First-principles data

r²SCAN+rVV10 with HSE06 band edges predicts that F on the I site (F(I)) in RhTe₆I₃ (R3̄c) has a (0/−2) CTL above the VBM of 1.41 eV and a (0/−2) CTL below the CBM of 0.02 eV.
DD-RSH-CAM predicts that O vacancy in Ca2TiSnSi2O10 (P-1) (site 2i at 0.27 0.39 0.6) (remark: further charges may be stable) has a (+2/0) CTL above the VBM of 4.92 eV and a (+2/0) CTL below the CBM of 2.17 eV.